Sc3NiC4 (space group Immm, orthorhombic) was studied in BEEF-vdW, where its calculated density equals 4.45 g/cc and its density of states at the Fermi level equals 0.28 per eV per atom.
Within r²SCAN, TlFe3Te3 (space group P21/m, monoclinic) is found to have an enthalpy of formation of -0.13 eV per atom.